DFT results

Formula & Symmetry & Method & Result \\
\hline
PtCuO$_2$ & R$\bar{3}$m & PET-MAD-S 1.6 (machine-learned potential) & volume of the unit cell (hexagonal axes, Z = 3) 132.2 Å³ \\
Ba$_2$SrPbS$_4$ & P2/m & MS2 & cell volume (Z = 1) 239.1 Å³ \\
NbN & Fm-3m & HSE06+D3 & cell volume 81.52 Å³; number of formula units Z 4 \\
La2AsSb & Imma & DFT-PBEsol & unit cell volume 993.0 Å³; number of atoms in the cell 32 \\
Ba$_5$PdCd$_2$ & Fmmm & DFT (r2SCAN) & volume of the unit cell 2691 Å³; number of atoms in the cell 64 \\
BeCu$_2$ZrS$_4$ & Ama2 & DFT (r2SCAN) & unit cell volume 567.5 Å³; number of atoms in the cell 32 \\
Zr$_9$Sn$_3$C$_8$ & R$\bar{3}$m & DFT (r2SCAN) & unit-cell volume (hexagonal axes, 180 atoms) 2756 Å³; volume per atom 15.31 Å³ \\
Ca3La3Sb4 & P4/nmm & DFT (r2SCAN) & unit cell volume (Z = 2) 664.8 Å³ \\
alpha-germanium telluride & R3m & r2SCAN+rVV10 & unit cell volume (hexagonal axes) 163.3 Å³; number of formula units Z 3 \\
RuPdZn$_2$ & P4/mmm & DFT (r2SCAN) & cell volume V 54.34 Å³; number of formula units Z 1; volume per atom 13.59 Å³ \\
Mo$_7$RhNi$_2$ & P3m1 & PET-OMat-S (machine-learned potential) & conventional cell volume 147.9 Å³; number of atoms in the cell 10; volume per atom 14.79 Å³ \\
Ca$_4$SnAs & I4mm & DFT (r2SCAN) & volume of the unit cell 356.8 Å³; number of atoms in the cell 12; volume per atom 29.74 Å³ \\
Ga3AlBP5 & R3m & GFN1-xTB (tight binding) & cell volume V (hexagonal axes, 30 atoms) 606.5 Å³ \\
Zr$_2$V$_2$MoIr & Cmcm & PET-OMAD-S (machine-learned potential) & unit cell volume (Z = 4) 393.0 Å³; volume per atom 16.38 Å³ \\
Ge$_2$Ta$_4$N$_3$ & P$\bar{6}$m2 & DFT (r2SCAN) & volume of the unit cell 116.2 Å³; number of formula units Z 1 \\
C22H16Cl2N6O4 & P-1 & r2SCAN+rVV10 & unit cell volume 523.5 Å³; number of atoms in the cell 50 \\